Computed values

Q: What does r2SCAN+rVV10 give for C15H13NO3 (P-1, no. 2)?
A: The distance to the next valence band is 0.19 eV.

Task: estimate the r2SCAN meta-GGA result for the zinc gold oxide ZnAu2O4 (I41/amd, no. 141).
Answer: distance to the next valence band 0.10 eV